At the r2SCAN+rVV10 level, Ba2ScAg3Bi4 [P-4m2, #115] shows a d ln M/d ln V of -2.42 and a modulus of hydrostatic compression of 48.7 GPa. At the r2SCAN level, La2Co2Zn3 [C2/m] shows a d ln M/d ln V of 1.45 and a modulus of hydrostatic compression of 64.8 GPa. At the r2SCAN level, Y2Mn3RuSi4 [P-4m2] shows a d ln M/d ln V of 0.90 and a modulus of hydrostatic compression of 116 GPa. At the r2SCAN level, Fe4CoRh [C2/m, #12] shows a d ln M/d ln V of 0.40 and a modulus of hydrostatic compression of 196 GPa.